Within r²SCAN+U, Co2P2O7·2H2O (space group P21/c) is found to have a formation energy relative to the convex hull of 0.0 meV per atom and a mass per unit volume of 3.35 g/cm³.